Calculated properties

At the DFT-LDA level, Ga2Ni3Ba (P6/mmm) shows a unit-cell volume of 93.46 Å³ and a number of atoms in the cell of 6.
At the MACE-MPA-0 (machine-learned potential) level, TaVAl2 (P4/mmm) shows a unit-cell volume (Z = 1) of 62.62 Å³.